r²SCAN+rVV10 run on CsCl-type SnTe finished: real part of the dielectric constant at a wavelength of 633 nm = 14, dielectric loss factor ε″ at 633 nm wavelength = 16
DFT-r2SCAN run on WSe2 (P6_3/mmc), interstitial Fe (Fe(i)) diffusion, bulk 2H, q = +1, unpaired electrons: 3 finished: migration energy in the (0 0 1) plane = 0.49 eV, upper bound to the energy barrier for migration in three dimensions = 1.98 eV
the Bethe-Salpeter equation for an X-ray absorption spectrum (on r²SCAN's bands) run on La2Si3O9 (P-1), element: O, site: O2 (remark: at one of O's 9 sites) finished: BSE absorption cross-section at the first O K-edge peak = 1.48 Mb
MVS run on In2Ir3Zr2 (R-3m), Pt substitutional on Ir (Pt(Ir)) (11-fold site), 16.7% Pt substitution finished: electronic density of states near the Fermi level (within about 0.4 eV) = 0.299 states/eV per atom
DFT-HSE06 run on O-Zr-Al glass (18.2 at.% Zr and 18.2 at.% Al, balance O), Sn substitutional on Al (Sn(Al)), average over sites (remark: this method missed its lab check; a learned potential made the glass) finished: ε_vert(0→+1) − E_VBM = 2.07 eV, vertical (Franck–Condon) 0 → +1 transition level below the CBM = 3.21 eV, ε_vert(0→-1) − E_VBM = 4.56 eV, vertical (Franck–Condon) 0 → -1 transition level below the CBM = 0.71 eV, ε_vert(-1→0) − E_VBM = 1.67 eV, vertical (Franck–Condon) -1 → 0 transition level below the CBM = 3.60 eV
r²SCAN+U run on CoZnMg14O16 (P4/mmm), 300 K finished: frequency at which the normalised accumulated lattice thermal conductivity reaches 50% = 71 cm-1, frequency at which the normalised accumulated lattice thermal conductivity reaches 90% = 342 cm-1
DFT-r2SCAN run on TcReB4 (Pmmn) finished: shear modulus G = 277 GPa, Young's modulus of elasticity = 653 GPa
r²SCAN+SOC run on AsOF (Cc), free holes finished: thermoelectric power (TEP) at 600 K with doping of 1e+18 per cubic centimetre = 734 μV K⁻¹, thermoelectric power (TEP) at 600 K with doping of 1e+19 per cubic centimetre = 535 μV K⁻¹, thermoelectric power (TEP) at 600 K with doping of 1e+20 per cubic centimetre = 338 μV K⁻¹, thermoelectric power (TEP) at 600 K with doping of 1e+21 per cubic centimetre = 147 μV K⁻¹
r²SCAN+rVV10 run on C16H12NiO12 (P-1), (102)-oriented surface, top layer H, then a half-occupied layer of H, O, O and CO2, from the bulk band edges finished: conduction band minimum below the vacuum level = 3.95 eV
DFT (LDA) run on ZnNi4Ta (F-43m) finished: highest Γ-point phonon frequency of the simulation cell = 449.9 cm-1, ν_H = 0.316, longitudinal wave speed c_L in a polycrystal = 5.726 km s⁻¹, transverse sound velocity v_t of the polycrystalline aggregate = 2.970 km s⁻¹, Debye temperature Θ_D from the average sound velocity = 437.9 K
DFT-r2SCAN run on RhCa3O6 (R-3) finished: density-of-states mass of conduction electrons = 6.1 mₑ, 300 K effective density of conduction-band states N_C = 3.8e+20 per cm³, separation between the lowest conduction band and the next one of the same spin = 0.02 eV, energy of the opposite-spin conduction band minimum above the CBM = 0.10 eV, effective mass of holes = 6.8 mₑ, DOS effective mass m*_DOS (holes) = 12 mₑ
DFT-r2SCAN run on In2Ba7Se6F8 (C2/m), (010)-oriented surface, top layer In2Ba7Se6F8, then In2Ba7Se6F8 finished: surface energy = 0.58 J/m²
DFT-r2SCAN run on Pt5Ni4 (I4/mmm) finished: bare Drude plasma energy = 5.91 eV, lowest of the three principal unscreened plasma energies = 5.70 eV, Q_LSP (−ε′/ε″) at 633 nm = 0.70, solar-weighted absorptance of an optically thick sample = 26 %, daylight transmission at 10 nm thickness = 18 %, hyperbolic spectral bandwidth Δ(ħω) = 0.00 eV
r²SCAN+U run on BiMnO(AsO4) (P-1), (001) surface, ending in half a plane of O over Mn, from the bulk band edges finished: conduction band minimum below the vacuum level = 3.36 eV
r²SCAN+rVV10 run on PuCs2Br4 (I4/mmm) finished: Fermi-level density of states g(E_F) in the presence of SOC = 0.47 per eV per atom
DFT-r2SCAN run on YNiSn2 (Cmcm) finished: yttrium electric field gradient (V_zz) = 4.26 ×10²¹ V/m², quadrupole asymmetry parameter for yttrium = 0.33, nickel electric field gradient (V_zz) = 1.29 ×10²¹ V/m², quadrupole asymmetry parameter for nickel = 0.86, Ni quadrupolar coupling constant C_Q (absolute value) = 5.06 MHz, highest Ni NQR frequency = 2.83 MHz
DFT-r2SCAN run on Pt3Pd6Fe (P2_1/m) finished: iron 3d density of states at the Fermi energy per eV per iron atom = 0.48, palladium 4d density of states at the Fermi energy per eV per palladium atom = 0.84, platinum 5d density of states at the Fermi energy per eV per platinum atom = 1.26
DFT-r2SCAN run on KNd(SO4)2 (P21/c) finished: ΔE(VB1–VB2) = 0.00 eV
HSE06+SOC run on HfBa2Te2S2 (I4/mmm) finished: intrinsic a-axis conductivity normalised by the relaxation time τ at room temperature = 4.4e-05 ×10¹⁸ per Ω m s, intrinsic a-axis conductivity normalised by the relaxation time τ at 600 K = 0.026 ×10¹⁸ per Ω m s, intrinsic a-axis conductivity normalised by the relaxation time τ at 900 K = 0.29 ×10¹⁸ per Ω m s, intrinsic c-axis conductivity per unit relaxation time (σ_c/τ) at room temperature = 2.8e-05 ×10¹⁸ per Ω m s, intrinsic c-axis conductivity per unit relaxation time (σ_c/τ) at T = 600 K = 0.013 ×10¹⁸ per Ω m s, intrinsic c-axis conductivity per unit relaxation time (σ_c/τ) at T = 900 K = 0.12 ×10¹⁸ per Ω m s
DFT-r2SCAN run on ZnAuLaSr (F-43m) finished: formation energy per atom = -0.52 eV atom⁻¹
DFT-r2SCAN run on Nb14S5 (Pnma) finished: bulk modulus = 196 GPa
r²SCAN+rVV10 with HSE06 band edges run on ScAsS3 (Pnma), Nd substitutional on Sc (Nd(Sc)), at the allowed chemical potentials that minimize its formation energy finished: E_form (E_F at midgap) = 1.10 eV
TASK run on LiSiNO (Pmmn) finished: electron effective mass m* = 0.52 mₑ
r²SCAN+rVV10 run on ReCs2Cl5F (I4mm) finished: effective hole mass parallel to the ab plane = 6.3 mₑ, hole mass parallel to the c-axis = 3.2 mₑ